Simulation summary

Q: What does r2SCAN give for La12GeSi5 [Immm]?
A: The mean Bader atomic volume of lanthanum is 28.9 Å3, the mean Bader atomic volume of germanium is 40.8 Å3 and the mean Bader atomic volume of silicon is 29.7 Å3.

Q: What does r2SCAN give for monoclinic Zr3Ni3PdAs4 [No. 6]?
A: The mean Bader atomic volume of zirconium is 13.8 Å3, the mean Bader atomic volume of nickel is 13.2 Å3, the mean Bader atomic volume of palladium is 19.1 Å3 and the mean Bader atomic volume of arsenic is 21.1 Å3.

Q: What does r2SCAN give for MgIn2S4 [Pnma]?
A: The mean Bader atomic volume of magnesium is 6.1 Å3, the mean Bader atomic volume of indium is 16.8 Å3 and the mean Bader atomic volume of sulfur is 29.5 Å3.

Q: What does r2SCAN give for tetragonal BaCa2Ag2 [No. 139]?
A: The mean Bader atomic volume of barium is 34.3 Å3, the mean Bader atomic volume of calcium is 19.2 Å3 and the mean Bader atomic volume of silver is 47.5 Å3.

Task: estimate the r2SCAN result for cubic Eu2ZnGa [No. 225].
Answer: mean Bader atomic volume of europium 22.1 Å3, mean Bader atomic volume of zinc 27.6 Å3 and mean Bader atomic volume of gallium 31.9 Å3

Q: What does r2SCAN+U give for tetragonal BaLaNiO4 [No. 107]?
A: The mean Bader atomic volume of barium is 21.2 Å3, the mean Bader atomic volume of lanthanum is 18.4 Å3, the mean Bader atomic volume of nickel is 7.7 Å3 and the mean Bader atomic volume of oxygen is 12.5 Å3.

Task: estimate the r2SCAN+rVV10 result for tetragonal Ba8Sb4OF2 [No. 139].
Answer: mean Bader atomic volume of barium 29.0 Å3, mean Bader atomic volume of antimony 58.5 Å3, mean Bader atomic volume of oxygen 17.0 Å3 and mean Bader atomic volume of fluorine 13.7 Å3

Task: estimate the r2SCAN result for tetragonal MgRhGe [No. 139].
Answer: mean Bader atomic volume of magnesium 6.2 Å3, mean Bader atomic volume of rhodium 19.6 Å3 and mean Bader atomic volume of germanium 25.1 Å3

Task: estimate the r2SCAN result for tetragonal EuZn11 [No. 141].
Answer: mean Bader atomic volume of europium 19.8 Å3 and mean Bader atomic volume of zinc 15.2 Å3

Q: What does r2SCAN give for tetragonal La4Sn2Sb [No. 122]?
A: The mean Bader atomic volume of lanthanum is 26.3 Å3, the mean Bader atomic volume of tin is 43.7 Å3 and the mean Bader atomic volume of antimony is 43.2 Å3.

Task: estimate the r2SCAN result for tetragonal CaS2 (calcium disulphide) [No. 140].
Answer: mean Bader atomic volume of calcium 13.2 Å3 and mean Bader atomic volume of sulfur 24.9 Å3

Q: What does r2SCAN+rVV10 give for C13H13NO2S [P-1]?
A: The mean Bader atomic volume of carbon is 9.1 Å3, the mean Bader atomic volume of hydrogen is 6.6 Å3, the mean Bader atomic volume of oxygen is 15.5 Å3, the mean Bader atomic volume of nitrogen is 10.8 Å3 and the mean Bader atomic volume of sulfur is 27.5 Å3.

Q: What does r2SCAN give for orthorhombic Sc3Fe4Ge4 [No. 71]?
A: The mean Bader atomic volume of scandium is 11.3 Å3, the mean Bader atomic volume of iron is 14.0 Å3 and the mean Bader atomic volume of germanium is 21.3 Å3.

Q: What does r2SCAN give for tetragonal Ca2Pt3AuSi4 [No. 115]?
A: The mean Bader atomic volume of calcium is 13.0 Å3, the mean Bader atomic volume of platinum is 25.6 Å3, the mean Bader atomic volume of gold is 22.5 Å3 and the mean Bader atomic volume of silicon is 13.1 Å3.

Q: What does r2SCAN give for LiTl2GaF6 [Fm-3m]?
A: The mean Bader atomic volume of lithium is 3.6 Å3, the mean Bader atomic volume of thallium is 24.1 Å3, the mean Bader atomic volume of gallium is 6.5 Å3 and the mean Bader atomic volume of fluorine is 13.3 Å3.

Q: What does r2SCAN give for hexagonal CaMg3Pd2 [No. 191]?
A: The mean Bader atomic volume of calcium is 16.4 Å3, the mean Bader atomic volume of magnesium is 9.2 Å3 and the mean Bader atomic volume of palladium is 40.6 Å3.

Task: estimate the r2SCAN result for rhombohedral CrMn4Co10Ga5 [No. 166].
Answer: mean Bader atomic volume of chromium 9.9 Å3, mean Bader atomic volume of manganese 10.3 Å3, mean Bader atomic volume of cobalt 12.1 Å3 and mean Bader atomic volume of gallium 11.7 Å3

Q: What does r2SCAN give for tetragonal La2Rh3ZnGe4 [No. 115]?
A: The mean Bader atomic volume of lanthanum is 21.2 Å3, the mean Bader atomic volume of rhodium is 20.4 Å3, the mean Bader atomic volume of zinc is 15.0 Å3 and the mean Bader atomic volume of germanium is 17.6 Å3.

Task: estimate the r2SCAN result for tetragonal RhAu2Zn5 [No. 139].
Answer: mean Bader atomic volume of rhodium 17.9 Å3, mean Bader atomic volume of gold 19.1 Å3 and mean Bader atomic volume of zinc 12.2 Å3

Task: estimate the r2SCAN result for orthorhombic La2MgIn3 [No. 69].
Answer: mean Bader atomic volume of lanthanum 26.5 Å3, mean Bader atomic volume of magnesium 10.6 Å3 and mean Bader atomic volume of indium 35.5 Å3

Task: estimate the r2SCAN result for K4OF2 [Pbam].
Answer: mean Bader atomic volume of potassium 20.5 Å3, mean Bader atomic volume of oxygen 21.4 Å3 and mean Bader atomic volume of fluorine 18.9 Å3

Task: estimate the r2SCAN+rVV10 result for orthorhombic POCl3 [No. 62].
Answer: mean Bader atomic volume of phosphorus 5.1 Å3, mean Bader atomic volume of oxygen 18.8 Å3 and mean Bader atomic volume of chlorine 31.0 Å3

Q: What does r2SCAN+U give for Mn2Fe3Ti(PO4)6 [P1]?
A: The mean Bader atomic volume of manganese is 10.4 Å3, the mean Bader atomic volume of iron is 7.6 Å3, the mean Bader atomic volume of titanium is 6.7 Å3, the mean Bader atomic volume of phosphorus is 2.8 Å3 and the mean Bader atomic volume of oxygen is 15.2 Å3.

Q: What does r2SCAN give for monoclinic Ca2Zn [No. 12]?
A: The mean Bader atomic volume of calcium is 23.2 Å3 and the mean Bader atomic volume of zinc is 49.0 Å3.

Task: estimate the r2SCAN result for NiCu3 [I4/mmm].
Answer: mean Bader atomic volume of nickel 11.3 Å3 and mean Bader atomic volume of copper 11.1 Å3

Task: estimate the r2SCAN+rVV10 result for orthorhombic Ba6Bi3O [No. 36].
Answer: mean Bader atomic volume of barium 36.2 Å3, mean Bader atomic volume of bismuth 71.5 Å3 and mean Bader atomic volume of oxygen 22.0 Å3

Q: What does r2SCAN give for Sr3Mg [P4/mmm]?
A: The mean Bader atomic volume of strontium is 42.1 Å3 and the mean Bader atomic volume of magnesium is 61.5 Å3.

Task: estimate the r2SCAN result for cubic HfAu3Al [No. 221].
Answer: mean Bader atomic volume of hafnium 13.2 Å3, mean Bader atomic volume of gold 23.1 Å3 and mean Bader atomic volume of aluminum 7.0 Å3

Q: What does r2SCAN give for monoclinic Ba3In8Al3 [No. 12]?
A: The mean Bader atomic volume of barium is 27.9 Å3, the mean Bader atomic volume of indium is 30.2 Å3 and the mean Bader atomic volume of aluminum is 23.3 Å3.

Q: What does r2SCAN give for orthorhombic MgAuZn [No. 63]?
A: The mean Bader atomic volume of magnesium is 6.4 Å3, the mean Bader atomic volume of gold is 30.5 Å3 and the mean Bader atomic volume of zinc is 15.6 Å3.

Q: What does r2SCAN give for TlNbV2O8 [Pnma]?
A: The mean Bader atomic volume of thallium is 30.0 Å3, the mean Bader atomic volume of niobium is 8.9 Å3, the mean Bader atomic volume of vanadium is 7.6 Å3 and the mean Bader atomic volume of oxygen is 16.1 Å3.

Task: estimate the r2SCAN result for tetragonal Sr4Tl3Pb [No. 139].
Answer: mean Bader atomic volume of strontium 22.0 Å3, mean Bader atomic volume of thallium 44.8 Å3 and mean Bader atomic volume of lead 49.5 Å3